Calculated properties

r2SCAN+rVV10 with HSE06 band edges run on kermesite (antimony oxysulfide) (P-1), S monovacancy, 2i, frac. coords. 0.49 0.31 0.2, growth conditions minimizing the defect's E_form (remark: further charges may be stable) finished: formation energy with Fermi level at valence band top (charge +2) = -0.90 eV, formation energy with Fermi level at valence band top (charge 0) = 1.31 eV
r2SCAN with HSE06 band edges run on BaGeO3 (P212121), interstitial O, in the growth that favours it most finished: formation energy with Fermi level at valence band top (charge +2) = 0.72 eV, formation energy with Fermi level at valence band top (charge +1) = 0.81 eV, formation energy with Fermi level at valence band top (charge 0) = 2.17 eV, formation energy with Fermi level at valence band top (charge -1) = 5.13 eV, formation energy with Fermi level at valence band top (charge -2) = 8.39 eV
r2SCAN with HSE06 band edges run on Bi2O2(SO4) (C2/c), N on O's site, site 8f at 0.09 0.36 0.78, in the growth that favours it most (remark: further charges may be stable) finished: formation energy with Fermi level at valence band top (charge 0) = 3.62 eV, formation energy with Fermi level at valence band top (charge -1) = 4.55 eV
r2SCAN+rVV10 with HSE06 band edges run on trigonal Cu1 Te2 Y1 (P3m1), Y antisite on the Cu site, at the chemical potential limit most favorable to the defect (remark: further charges may be stable) finished: formation energy with Fermi level at valence band top (charge +2) = 0.87 eV, formation energy with Fermi level at valence band top (charge +1) = 1.45 eV
r2SCAN with HSE06 band edges run on hexagonal Al1 Be1 La3 S7 (P63), Be antisite on the Al site, at the chemical potential limit most favorable to the defect finished: formation energy with Fermi level at valence band top (charge +1) = 1.32 eV, formation energy with Fermi level at valence band top (charge 0) = 1.45 eV, formation energy with Fermi level at valence band top (charge -1) = 1.69 eV
r2SCAN with HSE06 band edges run on rhombohedral lanthanum gallate, O monovacancy, at the chemical potential limit most favorable to the defect finished: formation energy with Fermi level at valence band top (charge +2) = -4.83 eV, formation energy with Fermi level at valence band top (charge +1) = -1.45 eV, formation energy with Fermi level at valence band top (charge 0) = 2.00 eV, formation energy with Fermi level at valence band top (charge -1) = 7.11 eV, formation energy with Fermi level at valence band top (charge -2) = 12.02 eV
r2SCAN+rVV10 with HSE06 band edges run on rhombohedral Sb2 Se2 Te1 (R3m), Se self-interstitial, at the chemical potential limit most favorable to the defect finished: formation energy with Fermi level at valence band top (charge +2) = 1.77 eV, formation energy with Fermi level at valence band top (charge 0) = 1.53 eV, formation energy with Fermi level at valence band top (charge -2) = 3.63 eV
r2SCAN+rVV10 with HSE06 band edges run on Mg2Al2S5 (P-3m1), Mg vacancy, in the growth that favours it most (remark: further charges may be stable) finished: formation energy with Fermi level at valence band top (charge +4) = 1.48 eV, formation energy with Fermi level at valence band top (charge +3) = 1.30 eV, formation energy with Fermi level at valence band top (charge +2) = 1.36 eV, formation energy with Fermi level at valence band top (charge 0) = 2.50 eV, formation energy with Fermi level at valence band top (charge -1) = 3.10 eV, formation energy with Fermi level at valence band top (charge -2) = 4.41 eV
r2SCAN+rVV10 with HSE06 band edges run on Mg2CdZnSe4 (I-42m), N on Se's site, in the growth that favours it most finished: formation energy with Fermi level at valence band top (charge +2) = 2.88 eV, formation energy with Fermi level at valence band top (charge +1) = 2.77 eV, formation energy with Fermi level at valence band top (charge 0) = 3.04 eV, formation energy with Fermi level at valence band top (charge -1) = 3.58 eV
r2SCAN with HSE06 band edges run on orthorhombic N3 V1 Zn2 (Cmc21), substitutional C impurity at the N site, 4a site at x = 0, y = 0.35, z = 0.85, in equilibrium with the competing phases the host would decompose into finished: formation energy with Fermi level at valence band top (charge +2) = 1.87 eV, formation energy with Fermi level at valence band top (charge 0) = 3.13 eV, formation energy with Fermi level at valence band top (charge -1) = 4.07 eV
r2SCAN with HSE06 band edges run on magnesium metagermanate ilmenite, substitutional N impurity at the O site, at the chemical potential limit most favorable to the defect (remark: further charges may be stable) finished: formation energy with Fermi level at valence band top (charge +2) = -0.06 eV, formation energy with Fermi level at valence band top (charge +1) = 1.93 eV, formation energy with Fermi level at valence band top (charge 0) = 3.28 eV, formation energy with Fermi level at valence band top (charge -1) = 6.29 eV
r2SCAN with HSE06 band edges run on monoclinic Al2 Ca3 P4 (C2/c), substitutional Li impurity at the Ca site, Wyckoff position 8f (0.12, 0.37, 0.97), at the chemical potential limit most favorable to the defect finished: formation energy with Fermi level at valence band top (charge +1) = 1.90 eV, formation energy with Fermi level at valence band top (charge 0) = 1.21 eV, formation energy with Fermi level at valence band top (charge -1) = 1.23 eV
r2SCAN with HSE06 band edges run on tetragonal As2 Be1 Ge1 (I-42d), Ge monovacancy, at the chemical potential limit most favorable to the defect (remark: further charges may be stable) finished: formation energy with Fermi level at valence band top (charge +2) = 2.22 eV, formation energy with Fermi level at valence band top (charge +1) = 1.94 eV, formation energy with Fermi level at valence band top (charge 0) = 1.97 eV, formation energy with Fermi level at valence band top (charge -1) = 3.71 eV, formation energy with Fermi level at valence band top (charge -2) = 4.58 eV, formation energy with Fermi level at valence band top (charge -3) = 5.75 eV
r2SCAN with HSE06 band edges run on monoclinic Cu4 Na2 S3 (C2/m), Na antisite on the Cu site, 4i, frac. coords. 0.47 0 0.87, growth conditions minimizing the defect's E_form finished: formation energy with Fermi level at valence band top (charge 0) = 1.08 eV, formation energy with Fermi level at valence band top (charge -2) = 3.04 eV
r2SCAN with HSE06 band edges run on rhombohedral Al1 H6 K2 Li1 (R-3m), substitutional Mg impurity at the Li site, assuming phase equilibrium with the bulk decomposition products finished: formation energy with Fermi level at valence band top (charge +1) = -1.64 eV, formation energy with Fermi level at valence band top (charge 0) = 1.96 eV
r2SCAN with HSE06 band edges run on monoclinic GaAlO3 (C2/m), H interstitial defect, at the chemical potential limit most favorable to the defect (remark: further charges may be stable) finished: formation energy with Fermi level at valence band top (charge +1) = -1.93 eV, formation energy with Fermi level at valence band top (charge -1) = 6.52 eV